A (0001)-oriented surface of chromium silicon telluride (CrSiTe3) (space group R-3) (outermost layer 3 Te, subsurface Si) was studied in r2SCAN+rVV10, where its cleavage energy equals 18.9 meV/Å² and its tensile surface stress averaged over directions equals 0.1 N/m. The (100) surface of AlH2P3O10·2H2O (space group P2/c) (ending in H over half a plane of O, H, H, half a plane of O and P) was studied in r2SCAN+rVV10, where its cleavage energy equals 39.6 meV/Å², its empty surface states below conduction bottom equals 0.51 eV and its tensile surface stress averaged over directions equals -0.3 N/m.